DFT results

compound & space group & case & functional & remark & result \\
\hline
Ca$_2$BiO$_2$(AsO$_4$) & Cmc2$_1$ & Li$_{Ca}$ & r2SCAN with HSE06 band edges & further charges may be stable & (+/−) CTL above the VBM 0.65 eV; (+/−) CTL below the CBM 3.88 eV \\
Ba$_2$LaNbO$_6$ & C2/m & N$_{O}$, crystallographic position 8j, x/a = 0.04, y/b = 0.27, z/c = 0.32 & r2SCAN with HSE06 band edges & further charges may be stable & (3+/2+) CTL above the VBM 1.55 eV; (3+/2+) CTL below the CBM 3.03 eV; (2+/+) CTL above the VBM 1.78 eV; (2+/+) CTL below the CBM 2.80 eV; (+/−) CTL above the VBM 2.02 eV; (+/−) CTL below the CBM 2.56 eV \\
monoclinic HfO$_2$ & P2$_1$/c & Ba$_{Hf}$-Ti$_{Hf}$ & r2SCAN meta-GGA & - & (2−/3−) CTL above the VBM 4.02 eV \\
Ba$_2$AsSe$_3$Br & Pnma & Ge$_{As}$ & DD-RSH-CAM & - & (+/0) CTL above the VBM 0.59 eV; (+/0) CTL below the CBM 2.58 eV; (0/−) CTL above the VBM 1.36 eV; (0/−) CTL below the CBM 1.82 eV \\
La$_5$O$_2$NS$_4$ & C2/m & v$_{S}$, site multiplicity 4, Wyckoff letter i, coordinates 0.34, 0, 0.76 & r2SCAN with HSE06 band edges & further charges may be stable & (2+/+) CTL above the VBM 1.39 eV; (2+/+) CTL below the CBM 0.89 eV; (+/0) CTL above the VBM 2.19 eV; (+/0) CTL below the CBM 0.08 eV \\
Y$_2$(CO$_3$)$_3$ & I2$_1$3 & Li$_{i}$ & HSE06 hybrid DFT & further charges may be stable & (+/0) CTL above the VBM 6.01 eV; (+/0) CTL below the CBM 1.72 eV \\
amorphous HfAl2O5 & - & Ca on Hf's site, mean over sites & r2SCAN meta-GGA & the same calculation in HSE06 failed its lab check; a learned potential made the glass & (0/−) CTL above the VBM 0.75 eV; (−/2−) CTL above the VBM 0.70 eV; (0/2−) CTL above the VBM 0.73 eV \\
BaCaMgAsP & Cmc2$_1$ & C$_{As}$ & HSE06 hybrid DFT & - & (+/0) CTL above the VBM 0.10 eV; (+/0) CTL below the CBM 1.21 eV; (0/−) CTL above the VBM 0.82 eV; (0/−) CTL below the CBM 0.49 eV \\
In3AlP4 & P-43m & interstitial H & r2SCAN with HSE06 band edges & - & (+/−) CTL above the VBM 1.29 eV; (+/−) CTL below the CBM 0.72 eV \\
CaY$_2$S$_4$ & Pnma & Mg$_{Y}$, 4c site (0.39, 0.25, 0.92) & r2SCAN with HSE06 band edges & further charges may be stable & (0/−) CTL above the VBM 0.33 eV; (0/−) CTL below the CBM 2.14 eV \\
cubic Sc2O3 & Ia-3 & C on O's site & DD-RSH-CAM & - & (−/2−) CTL above the VBM 5.00 eV; (−/2−) CTL below the CBM 2.29 eV \\
LiTaF$_6$ & R$\bar{3}$ & v$_{Li}$ & HSE06 hybrid DFT & - & (+/−) CTL above the VBM 1.54 eV; (+/−) CTL below the CBM 7.08 eV \\
SrTiO3 & Imma & F on O's site, site 8g at 0.25 0.51 0.25 & r2SCAN with HSE06 band edges & By its imaginary polar vibration the perfect crystal would distort at 0 K, and these numbers are for the undistorted form & (+/0) CTL above the VBM 3.38 eV; (+/0) CTL below the CBM 0.00 eV \\
α-Al2O3 & R-3c & Ge on Al's site next to Hf on Al's site & HSE06 hybrid DFT & - & (2+/0) CTL above the VBM 4.70 eV; (2+/0) CTL below the CBM 3.40 eV; (0/−) CTL above the VBM 6.76 eV; (0/−) CTL below the CBM 1.35 eV; (−/2−) CTL above the VBM 6.92 eV; (−/2−) CTL below the CBM 1.19 eV \\
CsTmZnTe3 & Cmcm & V on Zn's site & HSE06 hybrid DFT & 4f levels left out & (+/0) CTL above the VBM 0.48 eV; (+/0) CTL below the CBM 1.61 eV; (0/−) CTL above the VBM 1.65 eV; (0/−) CTL below the CBM 0.44 eV \\
Ag2CdSnS4 & Pc & S vacancy, site 2a at 0.37 0.15 1.0 & r2SCAN+rVV10 with HSE06 band edges & further charges may be stable & (2+/0) CTL above the VBM 0.22 eV; (2+/0) CTL below the CBM 1.36 eV \\
beta-TeO2 & Pbca & S on O's site, site 8c at 0.21 0.08 0.67 & r2SCAN+rVV10 with HSE06 band edges & further charges may be stable & (4+/2+) CTL above the VBM 0.82 eV; (4+/2+) CTL below the CBM 2.48 eV; (2+/0) CTL above the VBM 0.94 eV; (2+/0) CTL below the CBM 2.36 eV \\
KNa$_2$O(OH) & I4mm & v$_{O}$, position 2a, x/a = 0, y/b = 0, z/c = 0.36 & DD-RSH-CAM & further charges may be stable & (2+/+) CTL above the VBM 3.15 eV; (2+/+) CTL below the CBM 2.99 eV; (+/0) CTL above the VBM 4.20 eV; (+/0) CTL below the CBM 1.94 eV \\
2H-WSe$_2$ & - & Cu$_{W}$ & r2SCAN+rVV10 with HSE06 band edges & - & (+/0) CTL above the VBM 0.05 eV; (+/0) CTL below the CBM 1.45 eV; (0/−) CTL above the VBM 0.68 eV; (0/−) CTL below the CBM 0.82 eV; (−/2−) CTL above the VBM 1.06 eV; (−/2−) CTL below the CBM 0.44 eV \\
AgZnVO$_4$ & I$\bar{4}$ & Va$_{Ag}$ & HSE06 hybrid DFT & further charges may be stable & (0/−) CTL above the VBM 0.77 eV; (0/−) CTL below the CBM 3.00 eV \\
Ba$_3$Nb$_2$O$_2$(PO$_4$)$_4$ & P$\bar{1}$ & C$_{O}$, site multiplicity 2, Wyckoff letter i, coordinates 0.05, 0.19, 0.22 & r2SCAN with HSE06 band edges & further charges may be stable & (−/2−) CTL above the VBM 3.79 eV; (−/2−) CTL below the CBM 1.11 eV \\
Cu2CdGeTe4 & I-42m & Sb on Ge's site & r2SCAN+rVV10 with HSE06 band edges & - & (+/0) CTL above the VBM 0.48 eV; (+/0) CTL below the CBM 0.20 eV \\
Cu2MgSiTe4 & I-42m & interstitial H (H_i) & HSE06 hybrid DFT & - & (+/−) CTL above the VBM 0.50 eV; (+/−) CTL below the CBM 1.06 eV \\
Cs$_3$Pr$_2$PmS$_6$ & C2/m & Ba$_{Cs}$, Wyckoff position 4g (0, 0.33, 0) & r2SCAN+rVV10 with HSE06 band edges & 4f levels left out & (+/0) CTL above the VBM 2.96 eV; (+/0) CTL below the CBM 0.04 eV \\